{"formula": "Li₃Sm₂YTe₆", "sg": "C2/m", "xc": "r²SCAN+rVV10", "electron density-of-states effective mass [m_0]": 1.0, "effective density of states for electrons at room temperature [cm^-3]": 2.7e+19, "gap to the next-higher conduction band [eV]": 0.38, "valence-band hole effective mass [m_0]": 0.55, "density of states effective mass of holes [m_0]": 1.2, "300 K effective density of valence-band states N_V [cm^-3]": 3.2e+19}
{"formula": "BaMn(SO₄)₂", "sg": "R3̄", "xc": "r²SCAN+U", "electron density-of-states effective mass [m_0]": 0.38, "effective density of states for electrons at room temperature [cm^-3]": 5.8e+18, "energy distance to the next-lowest conduction band with the same spin orientation [eV]": 1.61, "spin splitting between the conduction band edges [eV]": 0.18, "valence-band hole effective mass [m_0]": 4.6, "density of states effective mass of holes [m_0]": 6.1}
{"formula": "manganese selenate (MnSeO₄)", "sg": "Cmcm", "xc": "r²SCAN+U", "electron density-of-states effective mass [m_0]": 0.50, "effective density of states for electrons at room temperature [cm^-3]": 8.8e+18, "energy distance to the next-lowest conduction band with the same spin orientation [eV]": 1.40, "valence-band hole effective mass [m_0]": 5.6, "density of states effective mass of holes [m_0]": 8.8, "300 K effective density of valence-band states N_V [cm^-3]": 6.6e+20}
{"formula": "Co₂Sc₂O₇", "sg": "I4₁/a", "xc": "r²SCAN+U", "electron density-of-states effective mass [m_0]": 1.0, "effective density of states for electrons at room temperature [cm^-3]": 2.7e+19, "energy distance to the next-lowest conduction band with the same spin orientation [eV]": 0.09, "valence-band hole effective mass [m_0]": 3.1, "density of states effective mass of holes [m_0]": 4.9, "300 K effective density of valence-band states N_V [cm^-3]": 2.7e+20}
{"formula": "BaAg2SnSe2S2", "sg": "C2", "xc": "r²SCAN+rVV10", "electron density-of-states effective mass [m_0]": 0.30, "effective density of states for electrons at room temperature [cm^-3]": 4e+18, "gap to the next-higher conduction band [eV]": 1.48, "valence-band hole effective mass [m_0]": 0.44, "density of states effective mass of holes [m_0]": 0.45, "300 K effective density of valence-band states N_V [cm^-3]": 7.7e+18}
{"formula": "Sr₂PtSnO₆", "sg": "P2₁/c", "xc": "r2SCAN", "electron density-of-states effective mass [m_0]": 1.9, "effective density of states for electrons at room temperature [cm^-3]": 6.7e+19, "gap to the next-higher conduction band [eV]": 0.00, "valence-band hole effective mass [m_0]": 1.9, "density of states effective mass of holes [m_0]": 3.5, "300 K effective density of valence-band states N_V [cm^-3]": 1.6e+20}
{"formula": "Li₂ZnHfO₄", "sg": "I4̄m2", "xc": "r2SCAN", "electron density-of-states effective mass [m_0]": 1.6, "effective density of states for electrons at room temperature [cm^-3]": 5.2e+19, "gap to the next-higher conduction band [eV]": 0.28, "valence-band hole effective mass [m_0]": 0.96, "density of states effective mass of holes [m_0]": 3.1, "300 K effective density of valence-band states N_V [cm^-3]": 1.4e+20}
{"formula": "La₂AgInSe₅", "sg": "Pnma", "xc": "r²SCAN+rVV10", "electron density-of-states effective mass [m_0]": 0.45, "effective density of states for electrons at room temperature [cm^-3]": 7.5e+18, "gap to the next-higher conduction band [eV]": 0.00, "valence-band hole effective mass [m_0]": 1.6, "density of states effective mass of holes [m_0]": 5.0, "300 K effective density of valence-band states N_V [cm^-3]": 2.8e+20}
{"formula": "C8H10F2N6O3", "sg": "P-1", "xc": "r²SCAN+rVV10", "electron density-of-states effective mass [m_0]": 3.2, "effective density of states for electrons at room temperature [cm^-3]": 1.4e+20, "gap to the next-higher conduction band [eV]": 0.06, "valence-band hole effective mass [m_0]": 15, "density of states effective mass of holes [m_0]": 7.8, "300 K effective density of valence-band states N_V [cm^-3]": 5.5e+20}
{"formula": "C₁₁H₁₂OS₂", "sg": "P1̄", "xc": "r²SCAN+rVV10", "electron density-of-states effective mass [m_0]": 6.6, "effective density of states for electrons at room temperature [cm^-3]": 4.2e+20, "gap to the next-higher conduction band [eV]": 0.01, "valence-band hole effective mass [m_0]": 8.5, "density of states effective mass of holes [m_0]": 6.3, "300 K effective density of valence-band states N_V [cm^-3]": 3.9e+20}
{"formula": "RbKMnCl₆", "sg": "P312", "xc": "r²SCAN+U+rVV10", "electron density-of-states effective mass [m_0]": 8.4, "effective density of states for electrons at room temperature [cm^-3]": 6.1e+20, "energy distance to the next-lowest conduction band with the same spin orientation [eV]": 0.00, "spin splitting between the conduction band edges [eV]": 1.75, "valence-band hole effective mass [m_0]": 27, "density of states effective mass of holes [m_0]": 23}
{"formula": "Cs2SnBr2Cl2", "sg": "I4/mmm", "xc": "r²SCAN+rVV10", "electron density-of-states effective mass [m_0]": 0.80, "effective density of states for electrons at room temperature [cm^-3]": 1.8e+19, "gap to the next-higher conduction band [eV]": 0.00, "valence-band hole effective mass [m_0]": 0.23, "density of states effective mass of holes [m_0]": 0.78, "300 K effective density of valence-band states N_V [cm^-3]": 1.7e+19}